Computed values

compound & space group & functional & result \\
\hline
TiNbAl₂ & No. 139 & PBEsol & stiffness matrix element C13 108.8 GPa; stiffness matrix element C33 193.1 GPa; stiffness matrix element C44 122.4 GPa; ħω_p (directional average) 4.733 eV; ab-plane unscreened plasma frequency 4.532 eV; ωp ∥ c 5.112 eV \\
Sr₂PCl & No. 141 & HSE06 & computed minimum direct energy gap 1.96 eV \\
La₂C₂Te & No. 15 & r2SCAN+rVV10 & crystal density 6.02 g cm⁻³; cohesive energy 6.27 eV atom⁻¹; total density of states (TDOS) at EF 0.18 per eV per atom \\
YbFeGe & No. 12 & r²SCAN & crystal density 8.56 g cm⁻³; energy above the lowest-energy combination of other phases 233 meV/atom; cohesive energy 3.84 eV atom⁻¹; total density of states (TDOS) at EF 1.09 per eV per atom \\